{"formula": "WO(P2O7)", "sg": "C2/m", "case": "interstitial H", "xc": "HSE06 hybrid DFT", "remark": "further charges may be stable", "(+1/0) donor level above the valence band [eV]": 2.79, "(+1/0) donor level below the conduction band [eV]": 0.81}
{"formula": "Cl as an interstitial at the interface of NiGe(010) on Ge(001)", "case": "1.55×10¹⁴ per cm²", "xc": "HSE06 hybrid DFT", "remark": "another sort of site lies lower; a nearly equal site gives another shift; a lone dopant may differ; an idealized interface; the same calculation in r2SCAN failed its lab check", "ΔE (interstitial in Ge bulk minus main interface site) [eV]": 1.70, "interfacial interstitial energy relative to the main interface site [eV]": 0.00, "total energy with the impurity replacing Ge in the first atomic layer of Ge minus that with it at the main interface site [eV]": -0.57, "interstitial site energy in the bulk-like region of NiGe, referenced to the main interfacial site [eV]": 3.02}
{"formula": "AgBa6P2", "sg": "No. 162", "xc": "r²SCAN+rVV10", "worst-axis resistivity scaling figure of merit ρ_0 × λ [×10⁻¹⁶ Ω m²]": 78.7, "charge-current spin polarization P_j [%]": -53}
{"formula": "Zn2CdS3", "sg": "No. 9", "case": "F atom occupying a S lattice site (F(S)), site 4a at 0.14 0.09 0.39, in the growth that favours it most", "xc": "r²SCAN with HSE06 band edges", "formation energy at the VBM for charge state +1 [eV]": -0.73, "formation energy at the VBM for charge state -1 [eV]": 3.58}
{"formula": "SnAg8As7Se16", "sg": "No. 2", "xc": "r²SCANh", "total magnetic moment per atom [μB/atom]": 0.00}
{"formula": "apatite-type strontium chlorovanadate", "xc": "r2SCAN meta-GGA", "electron occupation of the 3d subshell per vanadium atom": 3.0, "occupied V 3d band centre relative to the VBM [eV]": -2.65, "electron occupation of the 2p subshell per oxygen atom": 5.0, "occupied O 2p band centre relative to the VBM [eV]": -1.55, "electron occupation of the 3p subshell per chlorine atom": 5.8, "occupied Cl 3p band centre relative to the VBM [eV]": -1.59}
{"formula": "IrIn2", "sg": "Fddd", "case": "(001) surface, ending in half a plane of In over In", "xc": "r2SCAN meta-GGA", "work function Φ [eV]": 4.10}
{"formula": "Ta2S5", "sg": "No. 15", "xc": "r²SCAN+D3(BJ)-ATM", "formation energy [eV atom⁻¹]": -1.00}
{"formula": "TbNaO2", "sg": "No. 166", "xc": "r²SCAN (on a learned potential's structures, which DFT didn't relax again where its forces were small, with any size correction from that potential's own relaxations)", "migration energy E_m of Cu_i along the easiest route [eV]": 0.407}
{"formula": "sodalite-type Al6Cd4O12S", "case": "neutral vacant Al site (Va(Al)), 46-atom cell", "xc": "DD-r²SCANH", "remark": "doubtful", "theoretical largest energy gap near the Fermi level [eV]": 2.733}
{"formula": "P4/mmm TaRu(101)/Pnma NiSi(001) interface", "xc": "r²SCAN+rVV10", "work of separation per unit area [J m-2]": 4.01, "minimum distance across the interface d_min [angstrom]": 2.31, "interfacial contact potential [eV]": 0.00833}
{"formula": "Mo5Ta6Si", "sg": "No. 71", "xc": "r2SCAN meta-GGA", "Re ε_r at 633 nm wavelength": 1.1, "imaginary part of the dielectric function at 633 nm": 30}